Computed values

r²SCAN+rVV10 gives Eu₂NI (R3̄m, No. 166) a computed total gap width in the non-metallic spin channel of 2.44 eV.
r²SCAN+rVV10 gives Ag₃ZrBr₈ (R3̄m, No. 166) a computed total gap width in the non-metallic spin channel of 2.15 eV.
DFT (r2SCAN) predicts that Yb₅Re₂O₁₂ (C2/m, No. 12) has a computed total gap width in the non-metallic spin channel of 0.37 eV.
r²SCAN+rVV10 predicts that Na2CrU2Se6 (C2/m) has a computed total gap width in the non-metallic spin channel of 2.75 eV.
DFT (r2SCAN) gives Na2TcO4 (Fd-3m) a computed total gap width in the non-metallic spin channel of 4.18 eV.
r²SCAN+rVV10 predicts that K4UNp3S8 (R-3m) has a computed total gap width in the non-metallic spin channel of 3.35 eV.
DFT (r2SCAN) gives Cs₂Na(CO₃)₂ (R3̄m, No. 166) a computed total gap width in the non-metallic spin channel of 6.01 eV.
r²SCAN+U predicts that Bi₂MgCrO₆ (P1̄, No. 2) has a computed total gap width in the non-metallic spin channel of 1.86 eV.